According to DFT-r2SCAN, BiNb$_{5}$O$_{4}$ (P4/mmm, no. 123) has a unit cell volume (10 atoms) of 152.7 Å³.
According to DFT-PBE, InTiAs$_{2}$ (P3m1, no. 156) has a unit cell volume (Z = 1) of 108.2 Å³.
According to DFT-PBEsol, SrAl$_{2}$O$_{4}$ (strontium aluminate) (Fd$\bar{3}$m, no. 227) has a unit cell volume (56 atoms) of 648.6 Å³.
At the r²SCAN+rVV10+SOC level, HgN2 (C2/m) shows a unit cell volume of 133.1 Å³, a number of atoms in the cell of 6 and a volume per atom of 22.18 Å³.
At the rev-vdW-DF2 level, Pd2GeS6 (C2/m) shows a unit cell volume (Z = 2) of 348.0 Å³.
At the SevenNet-0 (machine-learned potential) level, SnSiO$_{4}$ (Cmmm, no. 65) shows a unit cell volume of 122.8 Å³ and a number of formula units Z of 2.
According to r²SCAN+rVV10, AgGa11O12F12 (C2) has a unit cell volume (Z = 2) of 769.7 Å³ and a volume per atom of 10.69 Å³.
At the DFT-r2SCAN level, Ti$_{4}$Mo$_{3}$Zn (P4mm, no. 99) shows a unit cell volume (Z = 1) of 127.5 Å³.
At the r²SCAN+rVV10 level, NiCuBi (Fm$\bar{3}$m, no. 225) shows a unit cell volume (Z = 32) of 1605 Å³.
At the DFT-PBEsol level, WZ indium phosphide shows a unit cell volume (4 atoms) of 101.3 Å³.
At the r²SCAN+rVV10 level, clinopyroxene NaGe$_{2}$VO$_{6}$ shows a unit cell volume of 455.2 Å³ and a number of atoms in the cell of 40.
According to DFT-PBEsol, Ta$_{3}$MoS$_{6}$ (R3, no. 146) has a unit cell volume (hexagonal axes) of 514.5 Å³, a number of atoms in the cell of 30 and a volume per atom of 17.15 Å³.
At the DFT-PBE level, Ga$_{3}$Al$_{2}$P$_{5}$ (I$\bar{4}$m2, no. 119) shows a unit cell volume of 417.3 Å³ and a number of atoms in the cell of 20.
According to PET-OMat-S (machine-learned potential), K2NaAlH6 (Fm-3m) has a unit cell volume (40 atoms) of 536.2 Å³ and a volume per atom of 13.41 Å³.
At the r²SCAN+SOC level, SbGa$_{3}$P$_{3}$As (R3m, no. 160) shows a unit cell volume (hexagonal axes, Z = 3) of 554.7 Å³ and a volume per atom of 23.11 Å³.
At the r²SCAN+D4 level, W$_{3}$MoTe$_{8}$ (P$\bar{6}$m2, no. 187) shows a unit cell volume of 311.0 Å³ and a number of formula units Z of 1.
According to DFT-HSE06, Au$_{3}$Cu$_{2}$ (C2/m, no. 12) has a unit cell volume of 155.1 Å³ and a number of atoms in the cell of 10.
At the PET-OMat-S (machine-learned potential) level, Ti$_{4}$IrCu (P4/mmm, no. 123) shows a unit cell volume (Z = 1) of 93.19 Å³.
According to DFT-r2SCAN, Ag2CdSnTe2Se2 (P1) has a unit cell volume of 247.2 Å³ and a number of atoms in the cell of 8.
At the DFT-r2SCAN level, Pt$_{2}$ZnP (Pmn2$_{1}$, no. 31) shows a unit cell volume of 121.7 Å³ and a number of atoms in the cell of 8.
At the DFT-r2SCAN level, TiMnBN (Cmcm, no. 63) shows a unit cell volume of 142.4 Å³ and a number of formula units Z of 4.
According to SCAN, Bi$_{3}$(TeO$_{6}$)(BO$_{3}$) (P6$_{3}$, no. 173) has a unit cell volume (28 atoms) of 390.3 Å³ and a volume per atom of 13.94 Å³.
According to DFT-r2SCAN, Ta$_{3}$V$_{2}$Si$_{3}$B (P6$_{3}$/mcm, no. 193) has a unit cell volume (Z = 2) of 241.9 Å³.
According to DFT (LDA), SNF3 (Pnma) has a unit cell volume of 250.4 Å³ and a number of atoms in the cell of 20.
At the EAM (force field) level, Fe$_{2}$Co$_{5}$Ni$_{3}$ (P3m1, no. 156) shows a unit cell volume (10 atoms) of 111.2 Å³.
At the DFT-r2SCAN level, Mo$_{3}$GaC$_{2}$ (Pmm2, no. 25) shows a unit cell volume of 72.78 Å³, a number of formula units Z of 1 and a volume per atom of 12.13 Å³.
According to DFT-PBE, ScFe$_{4}$Si$_{2}$ (Pnnm, no. 58) has a unit cell volume of 179.8 Å³, a number of formula units Z of 2 and a volume per atom of 12.84 Å³.
According to SevenNet-l3i5 (machine-learned potential), SiGe (P2$_{1}$, no. 4) has a unit cell volume of 284.5 Å³ and a number of atoms in the cell of 12.
At the DFT-PBEsol level, In$_{3}$PSb$_{2}$ (P3m1, no. 156) shows a unit cell volume of 188.5 Å³ and a number of atoms in the cell of 6.
According to PET-MAD-S 1.6 (machine-learned potential), antifluorite rubidium selenide (Fm$\bar{3}$m, no. 225) has a unit cell volume (Z = 4) of 518.8 Å³.
At the DFT-r2SCAN level, Sc$_{4}$Mg$_{3}$Ag$_{3}$ (P4mm, no. 99) shows a unit cell volume (20 atoms) of 418.2 Å³.
According to DFT-PBEsol, Mn$_{2}$Co$_{2}$Al$_{7}$ (C2/m, no. 12) has a unit cell volume of 289.4 Å³ and a number of atoms in the cell of 22.